DFT results

Task: estimate the r2SCAN result for tetragonal Ti5Ge3 (I4/mcm, #140).
Answer: conventional cell volume (32 atoms) 514.6 Å³

Q: What does PBEsol give for cubic Mn3Cr8Si5 (Pm-3m, #221) (remark: doubtful)?
A: The conventional cell volume is 183.4 Å³, the number of formula units Z is 1 and the volume per atom is 11.46 Å³.

Task: estimate the PBEsol result for tetragonal BaPbSe3 (I4/mcm, #140).
Answer: unit cell volume (Z = 4) 640.7 Å³ and volume per atom 32.03 Å³

Task: estimate the PBEsol result for B1 magnesium sulfide.
Answer: volume of the conventional unit cell (8 atoms) 138.9 Å³

Task: estimate the PET-OMat-S (machine-learned potential) result for monoclinic Cu2Sn2P3Sb (C2, #5).
Answer: cell volume 375.4 Å³ and number of atoms in the cell 16

Q: What does HSEsol give for hexagonal AlCu (P6/mmm, #191)?
A: The conventional cell volume (Z = 3) is 88.72 Å³.

Q: What does r2SCAN give for trigonal Hf3C2 (P-3m1, #164)?
A: The unit cell volume (5 atoms) is 74.34 Å³.

Q: What does r2SCAN give for cubic Rh3SnB (Pm-3m, #221)?
A: The unit cell volume (Z = 1) is 69.55 Å³.

Q: What does r2SCAN give for tetragonal MnBe7Sn8Sb16 (I-4, #82)?
A: The volume of the conventional unit cell (64 atoms) is 1841 Å³.

Q: What does r2SCAN give for cubic Li2MgGa (F-43m, #216)?
A: The cell volume (16 atoms) is 273.9 Å³.

Task: estimate the r2SCAN result for La2Rh3IrSb4 (P-4m2).
Answer: unit cell volume 217.8 Å³, number of atoms in the cell 10 and volume per atom 21.78 Å³

Task: estimate the HSE06 result for orthorhombic CdAsP (I212121, #24).
Answer: volume of the unit cell (Z = 4) 287.1 Å³

Q: What does LDA give for Ag2Cu2PI (P4mm)?
A: The volume of the unit cell (Z = 1) is 115.0 Å³.

Task: estimate the r2SCAN+rVV10 result for trigonal Pb3HfSiS7 (P-3, #147).
Answer: cell volume (Z = 2) 641.3 Å³ and volume per atom 26.72 Å³

Task: estimate the r2SCAN result for monoclinic Tl2Hg3Te4 (C2/c, #15).
Answer: unit cell volume 1221 Å³ and number of formula units Z 4

Q: What does SCAN give for CaPtCu4 (P-6m2)?
A: The unit cell volume is 90.41 Å³ and the number of atoms in the cell is 6.

Task: estimate the HISS+SOC result for tetragonal PtNiSi (P4/nmm, #129).
Answer: unit cell volume 73.91 Å³ and number of atoms in the cell 6

Task: estimate the PET-MAD-S 1.6 (machine-learned potential) result for Na2LiInBr4Cl2 (P1).
Answer: conventional cell volume 279.0 Å³ and number of formula units Z 1

Task: estimate the PBEsol result for rhombohedral In2NP (R3m, #160).
Answer: cell volume V (hexagonal axes, 12 atoms) 241.6 Å³ and volume per atom 20.14 Å³

Task: estimate the r2SCAN+rVV10 result for triclinic Na4P4O12·4H2O (P-1, #2).
Answer: cell volume (32 atoms) 355.5 Å³

Q: What does r2SCAN give for KNaCd2F6 (Pmc21)?
A: The volume of the unit cell is 301.2 Å³ and the number of formula units Z is 2.

Q: What does r2SCAN give for hexagonal Zr4InSbN2 (P-6m2, #187)?
A: The conventional cell volume (8 atoms) is 140.2 Å³.

Task: estimate the SOGGA11 result for monoclinic Ta3CN2 (Cm, #8).
Answer: cell volume 132.9 Å³ and number of formula units Z 2

Q: What does r2SCANh give for tetragonal CaCdSi2P4 (I-4, #82)?
A: The conventional cell volume (16 atoms) is 348.6 Å³.

Q: What does MACE-MPA-0 (machine-learned potential) give for orthorhombic PtZn7Ni (Fmm2, #42)?
A: The unit cell volume is 504.7 Å³ and the number of formula units Z is 4.

Task: estimate the PET-OMat-S (machine-learned potential) result for Fe2CoB2 (P2/m).
Answer: unit-cell volume (Z = 1) 43.51 Å³

Q: What does LDA give for LiLaBi2O7 (I-4m2)?
A: The cell volume is 318.8 Å³ and the number of atoms in the cell is 22.

Q: What does r2SCAN give for corundum-type vanadium sesquioxide?
A: The unit cell volume (hexagonal axes) is 297.3 Å³ and the number of formula units Z is 6.

Q: What does r2SCAN give for tetragonal GeY2O4 (I4/mmm, #139)?
A: The unit cell volume is 184.9 Å³ and the number of formula units Z is 2.

Task: estimate the r2SCANh+SOC result for rhombohedral KAg2YCl6 (R-3, #148).
Answer: cell volume V (hexagonal axes) 900.6 Å³ and number of formula units Z 3

Q: What does Stillinger-Weber (force field) give for rhombohedral Cd2Zn2S3Se (R3m, #160)?
A: The cell volume V (hexagonal axes, 48 atoms) is 1094 Å³.

Q: What does r2SCAN give for Al4NP2Sb (P3m1)?
A: The cell volume V is 157.4 Å³ and the number of formula units Z is 1.